DFT results

formula & space group & case & functional & remark & result \\
\hline
In3AlAsSb3 & Cm & - & HSE06 & - & hole mass (harmonic mean over directions) 0.088 m_e \\
Cd3Zn3Se5Te & Cm & - & PBEsol & - & hole mass (harmonic mean over directions) 0.165 m_e \\
CSn & P6$_{3}$mc & -1.6% [11$\bar{2}$0] uniaxial strain & r2SCAN & - & hole mass (harmonic mean over directions) 0.233 m_e; energy relative to the unstrained cell 3.304 meV/atom; uniaxial stress, positive in tension -4.032 GPa \\
Si3GeS8 & I-42m & - & r2SCAN+D3(BJ) & - & hole mass (harmonic mean over directions) 0.917 m_e \\
GaAl3B2N6 & P3m1 & - & r2SCAN & - & hole mass (harmonic mean over directions) 0.804 m_e \\
InGa3Al4Sb4As4 & P1 & - & r2SCAN & - & hole mass (harmonic mean over directions) 0.141 m_e; energy of mixing from InGa3Al4As8 and InGa3Al4Sb8 in the C2 structure 36.10 meV/atom \\
AlB$_{4}$N$_{3}$P$_{2}$ & R3m & - & LAK & - & hole mass (harmonic mean over directions) 0.376 m_e \\
HfMo$_{4}$O$_{16}$Zr & C2 & biaxially strained by +1% in the (001) plane & PBEsol & doubtful & hole mass (harmonic mean over directions) 2.109 m_e \\
O$_{6}$SiSn$_{2}$Zr & R3 & - & vdW-DF-cx & - & hole mass (harmonic mean over directions) 0.479 m_e \\
Hg3Zn3S4Se2 & P3m1 & - & r2SCAN & - & hole mass (harmonic mean over directions) 0.245 m_e \\
Mg4SeSTe2 & Aem2 & - & HSE06 & doubtful & hole mass (harmonic mean over directions) 0.691 m_e \\
Sr3Y2O6 & I4/mmm & - & r2SCAN & - & hole mass (harmonic mean over directions) 1.431 m_e \\